Calculated properties

compound  space group  theory  result
TiAl₂  P2/m  DFT-r2SCAN  unit-cell volume (Z = 2) 94.19 Å³
RbLiP2O6  C2  DFT-r2SCAN  cell volume (20 atoms) 290.4 Å³; volume per atom 14.52 Å³
TaAl₄  R-3m  MS1  unit cell volume (hexagonal axes) 250.5 Å³; number of formula units Z 3
Zn₅S₂SeTe₂  R3m  MACE-MPA-0 (machine-learned potential)  volume of the conventional unit cell (hexagonal axes) 741.2 Å³; number of formula units Z 3; volume per atom 24.71 Å³
Ba3Mg6Pt3AgAu2  Fmm2  MACE-MPA-0 (machine-learned potential)  volume of the unit cell 1485 Å³; number of atoms in the cell 60
Sn₂Pb₃Si₃  R3m  DFT-r2SCAN  cell volume V (hexagonal axes, 24 atoms) 689.5 Å³
Ca₄Mg₂Zn₃  C2/m  DFT-r2SCAN  volume of the unit cell (Z = 2) 488.2 Å³
LaZrZnCd  I4/mmm  DFT-r2SCAN  volume of the conventional unit cell 380.5 Å³; number of atoms in the cell 16
Cs2TeBr3Cl3  Cm  r2SCAN+rVV10  unit cell volume 601.9 Å³; number of atoms in the cell 18
HgCdSe₂  Cm  r2SCAN+D3(BJ)+SOC  unit-cell volume 456.8 Å³; number of formula units Z 4
AuBO2  P3m1  DFT-PBEsol  cell volume 38.97 Å³; number of formula units Z 1; volume per atom 9.741 Å³
NbNS₄  P-1  r2SCAN+rVV10  conventional cell volume (Z = 2) 283.4 Å³
Mn₂CoPd  P4/mmm  DFT (LDA)  unit-cell volume (4 atoms) 49.08 Å³; volume per atom 12.27 Å³
Fr₃GeF₇  P4/mbm  DFT-r2SCAN  unit cell volume 464.0 Å³; number of formula units Z 2
ZrMoO₆  Pmm2  PET-OMAD-S (machine-learned potential)  volume of the unit cell 123.8 Å³; number of formula units Z 1
W3ZrSi5  Cm  DFT-r2SCAN  volume of the conventional unit cell (18 atoms) 269.5 Å³